First-principles data

With DFT-r2SCAN, we obtain for the (001) surface of CuSeO4 (space group P2_1/m) (terminated by O (out of SeO), with Se (out of SeO) and 2 O beneath) a magnetization integrated within the sphere around each topmost Cu atom of 0.67 Bohr magnetons.
Calculations on Sc2RhGa2 (space group P4/mbm) with DFT-r2SCAN yield an imaginary dielectric function ε_2 (interband only) at 3 eV of 14 and an imaginary dielectric function ε_2 (interband only) at 5 eV of 5.7.
Calculations on Sc2CH2 (space group P-3m1) with AM05 yield an average volume per atom of 10.5 Å³ per atom.
With r2SCAN+U, we obtain for Mg30NiAlO32 (space group P4/mmm) an E_f of -2.98 eV atom⁻¹.
Calculations on Na14Hg (space group P42/mnm) with DFT-r2SCAN yield a magnetic moment per atom of 0.00 μB/atom.
Calculations on a neutral H interstitial in Ta4Al5 (space group I4/mmm) (27-atom cell) with DFT-r2SCAN yield a largest atomic shift in the host crystal of 0.053 Å.
With r2SCAN+rVV10, we obtain for trigonal SiO2(01-11)/Bi12GeO20(100) a shortest interfacial contact distance of 1.63 Å.
Calculations on Mo2IrRh (space group P4/mmm) (+2.4% biaxial strain in the (001) plane) with optB88-vdW yield a N(E) within ~0.2 eV of E_F of 0.565 states/eV per atom, a mean magnitude of the group velocity on the Fermi surface of 6.463 10⁵ m/s, an E_strained − E_unstrained of 24.75 meV per atom and an average in-plane stress (tensile positive) of 10.99 GPa.
With DFT-HSE06, we obtain for MnBO3 (space group P2_1/m) a calculated band gap E_g of 2.86 eV.
With r2SCAN+rVV10, we obtain for P42/mnm MgF2(110) on R-3m RbLaO2(0001) a work of interfacial separation of 0.207 J/m^2, a shortest interfacial contact distance of 2.84 Å and an interfacial dipole of 0.643 eV.
Calculations on a dilute S dopant in B2 RuAl with DFT-r2SCAN (remark: it replaces Al; with a chemical potential of -1.42 eV for the replaced atom) yield a solution energy referenced to the solute's elemental chemical potential of -0.14 eV.
With r2SCAN+rVV10, we obtain for TlSe-type In0.5Ga0.5Te (space group I4/mcm) an imaginary dielectric function ε_2 (interband only) at 0.5 eV of 0.08, an imaginary dielectric function ε_2 (interband only) at 0.75 eV of 0.34, an imaginary dielectric function ε_2 (interband only) at 1 eV of 1.3, an imaginary dielectric function ε_2 (interband only) at 1.25 eV of 2.6, an imaginary dielectric function ε_2 (interband only) at 1.5 eV of 4.2 and an imaginary dielectric function ε_2 (interband only) at 2 eV of 9.6.
With DFT-r2SCAN, we obtain for La3Zn (space group Immm) a plasma frequency ω_p of 3.63 eV, a √⟨v_F²⟩ of 3.89 ×10⁵ m/s, a ρ_0 × λ of 15.6 ×10⁻¹⁶ Ω m², a ħω_p,min of 3.57 eV, a highest plasma frequency ω_p in any direction of 3.68 eV and a ρλ product along the best axis of 15.1 ×10⁻¹⁶ Ω m².
Calculations on Ca3Zn8In (space group R3m) with DFT-r2SCAN yield a R(450 nm) of 80 %, a R(550 nm) of 80 %, a R(633 nm) of 78 % and a R(650 nm) of 77 %.
Calculations on Sn on Ag's site in Ag2BeSnSe4 (space group I-4) (site 2a at 0 0 0) with r2SCAN+rVV10 with HSE06 band edges (remark: further charges may be stable) yield a (2+/1+) double donor level above the valence band of 0.09 eV, a (2+/1+) double donor level below the conduction band of 1.34 eV, a (1+/1−) transition level above the valence band of 1.38 eV and a (1+/1−) transition level below the conduction band of 0.06 eV.
With rVV10, we obtain for PaRu2In (space group Fm-3m) (-0.8% biaxial strain in the (001) plane) (remark: doubtful: the average over energy may be far from the value at the Fermi level itself, and can even change the other way) a N(E) within ~0.2 eV of E_F of 0.804 states/eV per atom and a mean magnitude of the group velocity on the Fermi surface of 1.630 10⁵ m/s.
With r2SCAN with HSE06 band edges, we obtain for a missing Zn atom in ZnBe3Te4 (space group P-43m) (remark: further charges may be stable) a number of unpaired electrons per defect of charge 0 of 0.00, a number of unpaired electrons per defect of charge -1 of 1 and a number of unpaired electrons per defect of charge -2 of 0.00.
Calculations on MgNb2N4 (space group P3) with r2SCAN+rVV10 yield a crystallographic density D_x of 5.05 g cm⁻³, a decomposition energy (negative if stable) of 77 meV per atom, a cohesive energy of 6.11 eV atom⁻¹ and a total density of states (TDOS) at E_F of 0.12 per eV per atom.
Calculations on Pd3Ge (space group I4/mcm) with DFT-r2SCAN yield a V_zz at the Ge nucleus of -5.86 ×10²¹ V/m², a (V_xx − V_yy)/V_zz at the Ge site of 0.00, an abs(C_Q) for Ge of 27.8 MHz and a Ge NQR frequency ν_NQR (highest line) of 4.63 MHz.
With r2SCAN+rVV10 with HSE06 band edges, we obtain for As-site O in ordered KMgAs0.5P0.5 (space group P4mm) a ZPL for capture of a valence-band hole (initial charge state 0) of 1.67 eV, a reorganisation energy λ for hole capture by a centre of charge 0 of 0.30 eV, an average phonon energy ⟨ħω⟩ for hole trapping at a defect of charge 0 of 35 meV, a lower-bound estimate of the Huang–Rhys parameter S for hole trapping in charge state 0 of 8.7, a classical barrier for nonradiative hole capture in charge state 0 of 1.57 eV and a free-to-bound emission peak (radiative hole capture, initial q = 0) of 1.37 eV.
With r2SCAN+D4, we obtain for Ba2ZnH6 (space group P-3m1) an ε_s of 15.2.
Calculations on Ca2RuIrO6 (space group C2/m) with DFT-r2SCAN yield a modulus of elasticity in shear of 86.9 GPa, an elastic modulus of 224 GPa, a Poisson ratio of 0.29, a crystallographic density D_x of 6.94 g cm⁻³, a K of 174 GPa and a universal anisotropy factor A_U of 0.62.
Calculations on Nb2Ni9Cu (space group P4/mmm) with DFT-r2SCAN yield an occupation n_4d per Nb atom of 4.4, a DOS-weighted average of E − E_F over occupied Nb 4d states of -3.59 eV, an occupation n_3d per Ni atom of 8.8, a DOS-weighted average of E − E_F over occupied Ni 3d states of -2.14 eV, an occupation n_3d per Cu atom of 9.8 and a DOS-weighted average of E − E_F over occupied Cu 3d states of -2.62 eV.
With PBEsol+DMFT at 600 K with a fixed double counting, we obtain for Ta5NiRu6 (space group Immm) a spectral weight on magnetic ions normalised to the total at the poorer edge of the DMFT energy gap, assigned 0 if there is no gap or a broad band sets it of 0.00 %.